Formula	Symmetry	System	Functional	Remark	Result
La$_2$Ir$_7$	R$\bar{3}$m	-	DFT (r2SCAN)	-	mean imaginary part of the interband dielectric function from 800 to 2500 nm 57
CuPSe	Pnma	temperature: 300 K	DFT (r2SCAN)	-	100 × F$_{cubic}$/F$_{harmonic}$ at classical thermal displacements 21; % of heat-carrying phonon scattering from 4ph processes 9; off-diagonal contribution to lattice thermal conductivity in percent 2
PdNiPtSi2	Pmc21	+1.2% biaxial strain in the (100) plane	DFT (r2SCAN)	-	volume per atom 13.3 Å³/atom
AgNi$_2$Pd$_2$Sn	Imm2	-	DFT (r2SCAN)	-	heat of formation 0.01 eV atom⁻¹
PdTiO$_4$	I4$_1$md	interstitial palladium, atomic chemical potentials pinned by the products of host decomposition	r2SCAN with HSE06 band edges	further charges may be stable	ΔE$_f$(q = +4) with the Fermi energy at the VBM -2.87 eV; ΔE$_f$(q = +3) with the Fermi energy at the VBM -1.43 eV
Rb$_4$CuSi$_2$O$_7$ (01$\bar{1}$) surface	P$\bar{1}$	O-terminated, with Rb beneath, from the bulk band edges	DFT (r2SCAN)	-	surface ionization potential 3.86 eV
BaSn$_{0.762}$Zr$_{0.238}$O$_3$	Pm$\bar{3}$m	statistically disordered mixed crystal	DFT (r2SCAN)	-	volume per atom 14.3 Å³/atom
ZnBeTe$_2$	P$\bar{4}$m2	-	DFT (r2SCAN)	-	Kurtz–Perry effective second-harmonic generation coefficient d$_{KP}$ 19.5 pm/V; max. d$_{SHG}$ (all polarizations parallel) 26.6 pm/V; Miller's ratio 0.076 pm/V
Sr$_2$BiIrO$_6$ (111) surface	P2$_1$/c	O-terminated, with O beneath	DFT (r2SCAN)	-	out-of-plane displacement of outer oxygen atoms (positive away from the slab centre) -0.22 Å
Hf$_3$Ti$_3$CoSb$_2$	P$\bar{6}$2m	with the lattice vectors of Hf$_3$Zr$_3$CoSb$_2$	DFT (r2SCAN)	-	second-order elastic constant C$_{33}$ 133.2 GPa; second-order elastic constant C$_{44}$ 58.69 GPa; isotropic Poisson ratio (VRH) 0.236; longitudinal wave velocity of the polycrystalline aggregate 4.236 km/s; v$_t$ (polycrystal) 2.489 km/s; Debye temperature Θ$_D$ from the average sound velocity 298.5 K
Ta$_3$V$_2$W	Cmmm	with the lattice vectors of Ta$_3$Nb$_2$W	hybrid DFT (HSE06)	-	frequency of the lowest Γ-point optical mode (negative values denote imaginary frequencies) 91.63 cm⁻¹
low-temperature V$_3$O$_5$ (001) surface	-	terminated by 2 O, with 2 V, O, O, 2 V, O, O, 2 V, 2 O, 2 O, 2 O, 2 V and 2 O beneath and, on the other side, terminated by 2 O, with 2 O and 2 V beneath	r2SCAN+U	-	γ$_{avg}$ 1.24 J/m²; azimuthally averaged mean surface stress (tensile > 0) 0.2 N/m
LuCu$_4$In	F$\bar{4}$3m	biaxially strained by +2.4% in the (001) plane	hybrid DFT (HSE06)	-	frequency of the lowest Γ-point optical mode (negative values denote imaginary frequencies) 99.65 cm⁻¹
Ni3VTe2Se2	Cmm2	-	DFT (r2SCAN)	-	average spin moment per V atom including induced moments 2.51 μ_B
BaLaRuIn$_2$	P4/mmm	-	DFT (r2SCAN)	-	ε$_2$^inter(0.5 eV) 19; ε$_2$^inter(0.75 eV) 13; ε$_2$^inter(1 eV) 13; ε$_2$^inter(1.25 eV) 12; ε$_2$^inter(1.5 eV) 11; ε$_2$^inter(2 eV) 13
Ca$_2$Zn$_{17}$	R$\bar{3}$m	-	DFT (r2SCAN)	-	mean imaginary part of the interband dielectric function from 800 to 2500 nm 57
Sr$_4$Sn$_2$Se$_9$	Pbam	119Sn Mössbauer spectroscopy	r2SCAN+rVV10	-	average Mössbauer isomer shift (IS) referenced to CaSnO$_3$ or SnO$_2$ 1.62 mm/s
RbYbS$_2$ (10$\bar{1}$1) surface	R$\bar{3}$m	terminated by a half layer of Rb, with S beneath	r2SCAN+rVV10	-	work function 4.09 eV
Ga4TiO8	C2/m	at 600 K	DFT (r2SCAN)	-	ω at 50% κ$_{ph}$ accumulation 94 cm⁻¹; ω at 90% κ$_{ph}$ accumulation 252 cm⁻¹
BaSr$_3$Te$_4$	Pm$\bar{3}$m	temperature: 300 K	r2SCAN+rVV10	-	100 × F$_{cubic}$/F$_{harmonic}$ at classical thermal displacements 19; % of heat-carrying phonon scattering from 4ph processes 14; off-diagonal contribution to lattice thermal conductivity in percent 4
Ti$_3$Ta$_2$MoB$_4$	Amm2	-	DFT (r2SCAN)	-	boron 2p occupation number per atom 2.6; occupied B 2p band center relative to the Fermi level -3.37 eV
ThSi2-type YSi$_2$	I4$_1$/amd	+3% equibiaxial strain in (110), other strain components zero	DFT-PBEsol	-	frequency of the lowest Γ-point optical mode (negative values denote imaginary frequencies) 86.57 cm⁻¹
YNi4Zn8	I4/mmm	-	DFT (r2SCAN)	metallic, and in good metals electrons carry most of the heat	Pugh ratio (K/G) 2.39; longitudinal acoustic velocity 4.99 km/s; speed of sound (transverse waves) 2.58 km/s; Debye-averaged speed of sound 2.89 km/s; Debye temperature T$_D$ 360 K; κ$_{min}$ 0.99 W m-1 K-1
CrMo$_2$Te$_2$Se$_4$	Pc	-	r2SCAN+rVV10	-	electric field gradient V$_{zz}$ at Cr -1.81 ×10²¹ V/m²; chromium electric field gradient (EFG) asymmetry parameter 0.38; magnitude of e²qQ/h at the Cr site 6.58 MHz; max. NQR freq. (Cr) 3.37 MHz
Pt$_2$Pd$_2$GeSi$_3$	Pm	-	LAK	doubtful: it includes the strain energy of another functional's geometry	heat of formation -0.42 eV atom⁻¹
Ag$_2$GaAlO$_4$	P$\bar{3}$m1	neutral oxygen-site vacancy, 2d position, fractional coordinates 1/3, 2/3, 0.08, oxygen-rich environment	DFT (r2SCAN)	-	ΔE$_f$ 4.17 eV
CdNpF6	R-3	-	DFT (r2SCAN)	-	magnetization 0.25 T
SrCaSi	Pnma	B on Si's site, in the growth that favours it most	r2SCAN with HSE06 band edges	further charges may be stable	ΔE$_f$(q = +3) with the Fermi energy at the VBM 1.71 eV; ΔE$_f$(q = +1) with the Fermi energy at the VBM 1.86 eV; ΔE$_f$(q = 0) with the Fermi energy at the VBM 2.06 eV; ΔE$_f$(q = -1) with the Fermi energy at the VBM 2.72 eV
CsKZn2Sb2	P-3m1	-	r2SCAN+rVV10	-	hull distance 0.0 meV/atom; atomization energy per atom 2.28 eV atom⁻¹; crystallographic density D$_x$ 4.58 g cm⁻³; formation energy with SOC -0.503 eV atom⁻¹
PdPtAu$_2$	R3m	-	DFT (r2SCAN)	metallic, and in good metals electrons carry most of the heat	Pugh ratio (K/G) 4.28; longitudinal acoustic velocity 3.74 km/s; speed of sound (transverse waves) 1.58 km/s; Debye-averaged speed of sound 1.79 km/s; Debye temperature T$_D$ 210 K; κ$_{min}$ 0.60 W m-1 K-1
LaNiRhSbAs	P4/nmm	-	DFT (r2SCAN)	-	resistivity × MFP, worst axis 63.9 ×10⁻¹⁶ Ω m²; spin polarisation of the current 27 %
Ca$_2$Pd$_2$Sn	Immm	-	DFT (r2SCAN)	-	Fermi-level density of states g(E$_F$) in the presence of SOC 0.46 per eV per atom